Computed values

Co7Pd (space group Fm-3m), double counting: fixed, bands: r2scan, kelvin: 600 by r2SCAN+DMFT at 600 K with a fixed double counting → share of the density of states projected onto magnetic ions at the poorer gap edge in dynamical mean-field theory (0 if there is no gap or a wide band sets it) 0.00 %
InNbO3 (space group Fd-3m, cubic) by HSE06 → volume 14.7 Å³/atom